First-principles data

PET-OMat-S (machine-learned potential) run on monoclinic AgCNS, +4.5% shear strain between [010] and [100] finished: E_strained − E_unstrained = 0.591 meV per atom, shear stress component = 0.199 GPa